First-principles data

Q: What does r2SCAN+rVV10 give for monoclinic dipotassium hexaiodorhenate (K2ReI6) (P2$_1$/c, No. 14)?
A: The vib. entropy (50 K) is 110.7 J/(mol K), the vib. entropy (100 K) is 227.7 J/(mol K), the vib. entropy (200 K) is 371.7 J/(mol K), the vib. entropy (298 K) is 459.0 J/(mol K), the vib. entropy (600 K) is 614.7 J/(mol K) and the vib. entropy (1000 K) is 729.0 J/(mol K).

Q: What does r2SCAN+rVV10 give for trigonal La$_2$TeS$_2$ (P$\bar{3}$m1, No. 164)?
A: The vib. entropy (50 K) is 26.0 J/(mol K), the vib. entropy (100 K) is 71.5 J/(mol K), the vib. entropy (200 K) is 140.5 J/(mol K), the vib. entropy (298 K) is 186.5 J/(mol K), the vib. entropy (600 K) is 271.0 J/(mol K) and the vib. entropy (1000 K) is 334.0 J/(mol K).

Task: estimate the r2SCAN+rVV10 result for PdSiSeS2 (C2/m).
Answer: vib. entropy (50 K) 15.0 J/(mol K), vib. entropy (100 K) 44.5 J/(mol K), vib. entropy (200 K) 97.5 J/(mol K), vib. entropy (298 K) 138.0 J/(mol K), vib. entropy (600 K) 218.5 J/(mol K) and vib. entropy (1000 K) 281.0 J/(mol K)

Task: estimate the DFT-r2SCAN result for rhombohedral Al$_2$CaAs$_2$O$_7$ (R32, No. 155).
Answer: vib. entropy (50 K) 17 J/(mol K), vib. entropy (100 K) 60 J/(mol K), vib. entropy (200 K) 149 J/(mol K), vib. entropy (298 K) 226 J/(mol K), vib. entropy (600 K) 397 J/(mol K) and vib. entropy (1000 K) 540 J/(mol K)

Q: What does DFT-r2SCAN give for rhombohedral Sr$_6$YAlB$_6$O$_{18}$ (R$\bar{3}$, No. 148)?
A: The vib. entropy (50 K) is 35 J/(mol K), the vib. entropy (100 K) is 147 J/(mol K), the vib. entropy (200 K) is 381 J/(mol K), the vib. entropy (298 K) is 573 J/(mol K), the vib. entropy (600 K) is 1005 J/(mol K) and the vib. entropy (1000 K) is 1373 J/(mol K).

Q: What does r2SCAN+rVV10 give for triclinic copper(II) hexafluoroantimonate (CuSb2F12) (P$\bar{1}$, No. 2)?
A: The vib. entropy (50 K) is 36 J/(mol K), the vib. entropy (100 K) is 111 J/(mol K), the vib. entropy (200 K) is 252 J/(mol K), the vib. entropy (298 K) is 364 J/(mol K), the vib. entropy (600 K) is 596 J/(mol K) and the vib. entropy (1000 K) is 778 J/(mol K).

Q: What does DFT-r2SCAN give for monoclinic TaAlSrO$_5$ (C2/c, No. 15)?
A: The vib. entropy (50 K) is 12.0 J/(mol K), the vib. entropy (100 K) is 40.0 J/(mol K), the vib. entropy (200 K) is 100.0 J/(mol K), the vib. entropy (298 K) is 152.8 J/(mol K), the vib. entropy (600 K) is 269.6 J/(mol K) and the vib. entropy (1000 K) is 365.6 J/(mol K).

Task: estimate the DFT-r2SCAN result for rhombohedral BiCaO$_3$ (R3, No. 146).
Answer: vib. entropy (50 K) 10.0 J/(mol K), vib. entropy (100 K) 33.0 J/(mol K), vib. entropy (200 K) 81.0 J/(mol K), vib. entropy (298 K) 120.0 J/(mol K), vib. entropy (600 K) 199.5 J/(mol K) and vib. entropy (1000 K) 261.0 J/(mol K)